Computed values

crystal & symmetry & theory & result \\
\hline
rhombohedral HfHSeI & R3m & r²SCAN+rVV10 shifted to the HSE06 gap & calculated onset above band gap 0.46 eV; onset of direct absorption at 10 per μm 2.99 eV; direct absorption at 589 nm 0.00 per μm; efficiency of an ideal solar cell 0.5 μm thick by direct absorption 4.2 % \\
triclinic LiAuI$_3$ & P$\bar{1}$ & r²SCAN+rVV10 & formation energy -0.52 eV per atom \\